Task: estimate the DFT (r2SCAN) result for rhombohedral Ta5Nb2Ni6 (R-3m) (remark: metallic, and in good metals electrons carry most of the heat).
Answer: K/G 2.20, vl 5.30 km s⁻¹, shear-wave speed cs 2.82 km s⁻¹, Debye sound velocity vD 3.15 km s⁻¹, Debye temperature TD 387 K and κL,min 1.0 W m⁻¹ K⁻¹

Task: estimate the DFT (r2SCAN) result for orthorhombic Pt2Si3 (Pnma) (remark: metallic, and in good metals electrons carry most of the heat).
Answer: K/G 2.02, vl 5.28 km s⁻¹, shear-wave speed cs 2.88 km s⁻¹, Debye sound velocity vD 3.21 km s⁻¹, Debye temperature TD 380 K and κL,min 0.97 W m⁻¹ K⁻¹

Task: estimate the DFT (r2SCAN) result for tetragonal Ca2Ni3AuGe4 (P-4m2) (remark: metallic, and in good metals electrons carry most of the heat).
Answer: K/G 2.63, vl 4.65 km s⁻¹, shear-wave speed cs 2.33 km s⁻¹, Debye sound velocity vD 2.62 km s⁻¹, Debye temperature TD 303 K and κL,min 0.78 W m⁻¹ K⁻¹

Q: What does DFT (r2SCAN) give for monoclinic VRh2Pt4 (C2/m) (remark: metallic, and in good metals electrons carry most of the heat)?
A: The K/G is 2.25, the vl is 4.91 km s⁻¹, the shear-wave speed cs is 2.59 km s⁻¹, the Debye sound velocity vD is 2.90 km s⁻¹, the Debye temperature TD is 354 K and the κL,min is 0.95 W m⁻¹ K⁻¹.